* CoNOZn (space group No. 129), at 600 K: DFT (r2SCAN) a-axis lattice thermal conductivity 10 W/(m K), b-axis lattice thermal conductivity 10 W/(m K), lattice thermal conductivity κ_l in the c direction 5.9 W/(m K)
* 1T-PtSe2 (space group P-3m1), at 600 K: r2SCAN+rVV10 phononic part of the thermal conductivity 18 W/(m K), phonon thermal conductivity of the isotopically pure crystal 18 W/(m K), lattice thermal conductivity at a grain size of 100 nm 11 W/(m K), lattice thermal diffusivity 9.1 mm²/s, constant-volume volumetric heat capacity ρc_v 1.93 MJ/(m³ K), heat-capacity-weighted anharmonic linewidth (% of frequency) 0.81
* Gd3AuO6 (space group P-1), at 600 K: DFT (r2SCAN) phononic part of the thermal conductivity 3.2 W/(m K), phonon thermal conductivity of the isotopically pure crystal 3.2 W/(m K), lattice thermal conductivity at a grain size of 100 nm 2.2 W/(m K), lattice thermal diffusivity 1.2 mm²/s, constant-volume volumetric heat capacity ρc_v 2.78 MJ/(m³ K), heat-capacity-weighted anharmonic linewidth (% of frequency) 7.3
* monoclinic cobalt monogermanide, at 600 K: DFT (r2SCAN) (remark: metallic, and in good metals electrons carry most of the heat; by r2SCAN, their part is 49 W/(m K) at 300 K; the lattice part leaves out scattering by electrons, so may be too high) phononic part of the thermal conductivity 2.4 W/(m K), phonon thermal conductivity of the isotopically pure crystal 2.4 W/(m K), lattice thermal conductivity at a grain size of 100 nm 2.1 W/(m K), lattice thermal diffusivity 0.78 mm²/s, constant-volume volumetric heat capacity ρc_v 3.13 MJ/(m³ K), heat-capacity-weighted anharmonic linewidth (% of frequency) 4.6
* dicopper trioxide (space group No. 167), at 300 K: DFT (r2SCAN) phononic part of the thermal conductivity 28 W/(m K), phonon thermal conductivity of the isotopically pure crystal 29 W/(m K), lattice thermal conductivity at a grain size of 100 nm 15 W/(m K), lattice thermal diffusivity 8.4 mm²/s, constant-volume volumetric heat capacity ρc_v 3.39 MJ/(m³ K), heat-capacity-weighted anharmonic linewidth (% of frequency) 0.91
* Heusler CrGeRu₂, at 600 K: DFT (r2SCAN) phononic part of the thermal conductivity 13 W/(m K), phonon thermal conductivity of the isotopically pure crystal 14 W/(m K), lattice thermal conductivity at a grain size of 100 nm 11 W/(m K), lattice thermal diffusivity 4.2 mm²/s, constant-volume volumetric heat capacity ρc_v 3.06 MJ/(m³ K), heat-capacity-weighted anharmonic linewidth (% of frequency) 0.67
* Cd2GeP4 (space group Pnma), at 600 K: DFT (r2SCAN) phononic part of the thermal conductivity 2.2 W/(m K), phonon thermal conductivity of the isotopically pure crystal 2.3 W/(m K), lattice thermal conductivity at a grain size of 100 nm 1.5 W/(m K), lattice thermal diffusivity 1.2 mm²/s, constant-volume volumetric heat capacity ρc_v 1.83 MJ/(m³ K), heat-capacity-weighted anharmonic linewidth (% of frequency) 2.8
* orthorhombic CaGe₂O₅, at 600 K: DFT (r2SCAN) phononic part of the thermal conductivity 5.2 W/(m K), phonon thermal conductivity of the isotopically pure crystal 5.2 W/(m K), lattice thermal conductivity at a grain size of 100 nm 4.0 W/(m K), lattice thermal diffusivity 1.5 mm²/s, constant-volume volumetric heat capacity ρc_v 3.48 MJ/(m³ K), heat-capacity-weighted anharmonic linewidth (% of frequency) 2.9